DFT results

formula	symmetry	case	functional	result
Mn2FeGa	Fm-3m	-	r²SCAN	plasma frequency 2.84 eV; rms Fermi velocity 2.74 ×10⁵ m/s; resistivity times mean free path 18.0 ×10⁻¹⁶ Ω m²
La2Sn2O7	Fd-3m	+3% uniaxial strain along [110]	PBEsol	volume 14.1 Å³/atom
Cd2SnSiP4	I-4	-	r²SCAN	elastic constant (C16) 0.8 GPa
TlGe2VBr8	P-3	-	r2SCAN+U+rVV10	net moment 0.00 μB/atom